First-principles data

Task: estimate the PET-OMat-S (machine-learned potential) result for AlGaSnBi2 (I-4m2, No. 119).
Answer: volume of the conventional unit cell (10 atoms) 266.7 Å³ and volume per atom 26.67 Å³